Formula & Space group & Case & Functional & Result \\
\hline
Ga2PbTe4 & C2/m & - & LDA & density of states within about 0.2 eV of the Fermi energy 0.236 states/eV per atom \\
Co4PdNi & P-6m2 & - & r²SCAN+rVV10 & density of states within about 0.2 eV of the Fermi energy 0.604 states/eV per atom; spin polarization ratio near the Fermi energy -55.11 %; largest on-site spin moment 1.947 μB \\
CaLa2Ir & R3m & at 4 GPa & r²SCAN+SOC & density of states within about 0.2 eV of the Fermi energy 1.070 states/eV per atom; mean carrier speed at the Fermi energy 2.880 10⁵ m/s \\
Pb3ZnSnS5 & R3m & - & PBEsol & density of states within about 0.2 eV of the Fermi energy 0.027 states/eV per atom \\